According to r2SCAN+rVV10, CsHgBr2 in I-42m has an average Cs Bader charge of 0.84 e, an average Hg Bader charge of 0.38 e and an average Br Bader charge of -0.61 e.